First-principles data

AgSnO(PO4) (C2/c), H in an interstitial position (H_i) / r2SCAN with HSE06 band edges (remark: further charges may be stable) / unpaired-electron count n_unp at a net charge of +1 0.00 / unpaired-electron count n_unp at a net charge of 0 1
PdSe2O5 (C2/c), F substitutional on O (F_O), 8f site at (0.13, 0.23, 0.13) / r2SCAN+rVV10 with HSE06 band edges / unpaired-electron count n_unp at a net charge of +1 0.00 / unpaired-electron count n_unp at a net charge of 0 1 / unpaired-electron count n_unp at a net charge of -1 0.00